Task: estimate the r2SCAN+U result for the (10$\bar{1}$4) surface of Mn1 O3 Zn1 (R$\bar{3}$, no. 148) (O termination above 2 O, from the bulk band edges).
Answer: surface ionization potential 7.30 eV

Task: estimate the r2SCAN meta-GGA result for Cl6 Cu2 In1 Tl1 (R$\bar{3}$, no. 148) (remark: doubtful).
Answer: harmonic average of the effective mass of holes over crystal directions 5.302 m_e

Q: What does MACE-MPA-0 (machine-learned potential) give for Cd4 Cr2 Rh3 Ru3 (Pmmm, no. 47)?
A: The volume per atom is 15.7 Å^3/atom.

Q: What does r2SCAN+rVV10 shifted to the HSE06 gap give for CaHgI4 (P2/m)?
A: The refractive index extrapolated to infinite wavelength is 2.25, the electronic part of the relative permittivity (ε$_{el}$) is 5.08, the n at 589 nm is 2.47, the zero-frequency electronic birefringence Δn(0) is 0.044, the birefringence at a wavelength of 589 nm is 0.034 and the E$_{onset}$ (direct absorption, α = 1/μm) is 2.40 eV.

Task: estimate the r2SCAN meta-GGA result for Mg3 S1 Se2 (Immm, no. 71).
Answer: convex hull distance ΔE$_{hull}$ 18 meV/atom, cohesive energy 3.71 eV per atom and ρ 3.73 g cm⁻³

Task: estimate the r2SCAN meta-GGA result for hexagonal MnNiGa (P6$_3$/mmc, no. 194).
Answer: bulk resistivity times mean free path along the axis where the product is largest 10.4 ×10⁻¹⁶ Ω m² and transport spin polarization P$_t$ 37 %

Q: What does r2SCAN+rVV10 give for C$_{10}$H$_4$S$_4$ (C222$_1$, no. 20)?
A: The convex hull distance ΔE$_{hull}$ is 250 meV/atom, the cohesive energy is 5.31 eV per atom and the ρ is 1.80 g cm⁻³.

Task: estimate the r2SCAN meta-GGA result for Al1 As1 Ca2 Fe1 O3 (P4/nmm, no. 129).
Answer: average Bader charge of Ca 1.54 e, average Bader charge of Fe 0.45 e, average Bader charge of Al 2.56 e, average Bader charge of As -1.17 e and average Bader charge of O -1.64 e

Q: What does HSE06 hybrid DFT give for AgGaTe2 (I-42d)?
A: The calculated lowest direct band-gap energy E$_{dir}$ is 1.184 eV.
In experiments on it, the band gap is 1.32 eV (chalcopyrite, 298 K, direct).

Q: What does r2SCAN meta-GGA give for Ni2 W1 (Immm, no. 71) (+2% biaxial strain in the (001) plane)?
A: The volume per atom is 12.4 Å^3/atom.

Q: What does HSE06 hybrid DFT give for M'-fergusonite ErTaO$_4$?
A: The electronic part of the relative permittivity (ε$_{el}$) is 4.11, the refractive index (RI) is 2.03, the linear birefringence is 0.081, the below-gap reflectance is 0.115 and the clamped-ion polarisability is 8.73 Å³ per formula unit.

Task: estimate the r2SCAN shifted to the HSE06 gap result for ZnSc2(SeO3)4 (Pc).
Answer: E$_{onset}$ (direct absorption, α = 1/μm) 5.69 eV, calculated absorption edge offset above E$_g$ 0.03 eV, E$_{onset}$ (direct absorption, α = 10/μm) 6.03 eV, α$_{dir}$(589 nm) 0.00 per μm and limiting efficiency of a 0.5-micrometre-thick solar cell based on the direct absorption spectrum 0.0 %